Crystal; Space group; Method; Result
monoclinic barium bismuthate; #12; r2SCAN shifted to the HSE06 gap; "n(589 nm) at 11° from c 1.80; RI (λ = 589 nm, close to the ac-plane normal) 1.98; principal refractive index at 589 nm (25° from a) 1.88"
AgCuF4; #14; r2SCAN shifted to the HSE06 gap; "refractive index n for 589 nm light polarised almost normal to the a–b plane 2.01; principal refractive index at 589 nm (4° from a) 3.34; n (E ∥ b, λ = 589 nm) 3.63"
TlInI2; #38; r2SCAN shifted to the HSE06 gap+SOC; "n_a(589 nm) 3.60; n (E ∥ b, λ = 589 nm) 3.26; n (E ∥ c, λ = 589 nm) 3.30"
K3SmSi2O7; #193; r2SCAN shifted to the HSE06 gap; "n_⊥c (λ = 589 nm) 1.62; n (E ∥ c, λ = 589 nm) 1.63"
NiTeI2; #11; r2SCAN+U+rVV10 shifted to the HSE06 gap; "n (E ∥ b, λ = 589 nm) 2.75; principal refractive index at 589 nm (10° from a) 3.33; n(589 nm) at 22° from c 4.02"
WICl3; #15; r2SCAN+U+rVV10 shifted to the HSE06 gap; "n (E ∥ b, λ = 589 nm) 2.10; principal refractive index at 589 nm (42° from a) 2.22; n(589 nm) at 39° from c 2.52"
RbCeTeS; #160; r2SCAN+rVV10 shifted to the HSE06 gap; "n_⊥c (λ = 589 nm) 2.35; n (E ∥ c, λ = 589 nm) 2.21"
RaMn2O4; #11; r2SCAN+U shifted to the HSE06 gap; "n (E ∥ b, λ = 589 nm) 1.94; refractive index n for 589 nm light polarised normal to (001) 2.12; n_a(589 nm) 2.22"
Au(O2)F; #20; r2SCAN+rVV10 shifted to the HSE06 gap; "n_a(589 nm) 3.83; n (E ∥ b, λ = 589 nm) 2.93; n (E ∥ c, λ = 589 nm) 3.26"
Mn6O7F5; #38; r2SCAN+U shifted to the HSE06 gap; "n_a(589 nm) 2.29; n (E ∥ b, λ = 589 nm) 2.48; n (E ∥ c, λ = 589 nm) 2.21"
Ba4CaU3O12; #12; r2SCAN+U shifted to the HSE06 gap; "n(589 nm) at 18° from c 2.09; n (E ∥ b, λ = 589 nm) 2.10; principal refractive index at 589 nm (18° from a) 2.15"
Mn2SCl2; #164; r2SCAN+rVV10 shifted to the HSE06 gap; "n_⊥c (λ = 589 nm) 2.17; n (E ∥ c, λ = 589 nm) 2.10"
Ca5Po4Se; Immm; r2SCAN shifted to the HSE06 gap+SOC; "n_a(589 nm) 2.92; n (E ∥ b, λ = 589 nm) 2.90; n (E ∥ c, λ = 589 nm) 2.93"
CdAlNpO6; P-31c; r2SCAN shifted to the HSE06 gap; "n_⊥c (λ = 589 nm) 2.36; n (E ∥ c, λ = 589 nm) 2.15"
C30H41KO6Si; #160; r2SCAN+rVV10 shifted to the HSE06 gap; "n_⊥c (λ = 589 nm) 1.63; n (E ∥ c, λ = 589 nm) 1.71"
Cs2Li2SiSe4; #2; r2SCAN+rVV10 shifted to the HSE06 gap; "principal refractive index at 589 nm (19° from a) 2.11; refractive index at 589 nm for light polarized at 9° to b 2.15; n(589 nm) at 21° from c 2.16"
Na3Li2TcO6; C2/m; r2SCAN shifted to the HSE06 gap; "refractive index n for 589 nm light polarised almost normal to the a–b plane 2.48; n (E ∥ b, λ = 589 nm) 2.61; principal refractive index at 589 nm (9° from a) 2.63"
Na2Pb2(CO3)3; #38; r2SCAN shifted to the HSE06 gap+SOC; "n_a(589 nm) 1.88; n (E ∥ b, λ = 589 nm) 1.85; n (E ∥ c, λ = 589 nm) 1.76"
Ca6As2PBr3; C2/m; r2SCAN+rVV10 shifted to the HSE06 gap; "refractive index n for 589 nm light polarised normal to (001) 2.53; n (E ∥ b, λ = 589 nm) 2.67; n_a(589 nm) 2.67"
BaCuGaF6; #5; r2SCAN shifted to the HSE06 gap; "principal refractive index at 589 nm (25° from a) 1.50; n(589 nm) at 22° from c 1.53; n (E ∥ b, λ = 589 nm) 1.53"
Li2Mn2Cl7; #12; r2SCAN+U+rVV10 shifted to the HSE06 gap; "principal refractive index at 589 nm (18° from a) 0.21; n (E ∥ b, λ = 589 nm) 1.49; n(589 nm) at 21° from c 1.56"
Li2FeScO4; #74; r2SCAN+U shifted to the HSE06 gap; "n_a(589 nm) 2.09; n (E ∥ b, λ = 589 nm) 2.05; n (E ∥ c, λ = 589 nm) 2.07"
Tl2SrSnCl6; #146; r2SCAN+rVV10 shifted to the HSE06 gap; "n_⊥c (λ = 589 nm) 2.00; n (E ∥ c, λ = 589 nm) 1.97"
BaV4O8; #12; r2SCAN+U shifted to the HSE06 gap; "refractive index n for 589 nm light polarised normal to (001) 1.94; n (E ∥ b, λ = 589 nm) 2.22; n_a(589 nm) 3.51"